Simulation summary

* Ba$_{5}$Ir$_{2}$O$_{9}$ [P321, No. 150]: r2SCAN second-order elastic constant C$_{11}$ 128 GPa, second-order elastic constant C$_{12}$ 56.4 GPa, second-order elastic constant C$_{13}$ 50.3 GPa, second-order elastic constant C$_{33}$ 212 GPa, second-order elastic constant C$_{44}$ 27.5 GPa, second-order elastic constant C$_{14}$ 0.8 GPa
* YF$_{3}$ [P6$_{3}$/m, No. 176], Hf$_{\mathrm{Y}}$ defect: r2SCAN with HSE06 band edges E$_{ZPL}$ (hole capture, initial charge 0) 8.42 eV, relaxation energy for hole capture in charge state 0 1.93 eV, mean phonon energy ħω for hole capture at q = 0 44 meV, lower-bound Huang-Rhys factor for capture of a hole by the defect with charge 0 44.0, classical barrier ΔE$_{b}$ for non-radiative hole capture in the 0 charge state 5.43 eV, luminescence peak if a centre of charge 0 captures a hole radiatively 6.49 eV